DFT results

Q: What does DFT-r2SCAN give for F9K4O4PTi2 (space group P21/c)?
A: The mean Bader charge on potassium atoms is 0.91 e, the mean Bader charge on titanium atoms is 2.51 e, the mean Bader charge on phosphorus atoms is 3.88 e, the mean Bader charge on oxygen atoms is -1.49 e and the mean Bader charge on fluorine atoms is -0.73 e.

Task: estimate the DFT-r2SCAN result for Al4Ca2PdZn3 (space group P-4m2).
Answer: mean Bader charge on calcium atoms 1.38 e, mean Bader charge on palladium atoms -1.90 e, mean Bader charge on zinc atoms -1.42 e and mean Bader charge on aluminum atoms 0.85 e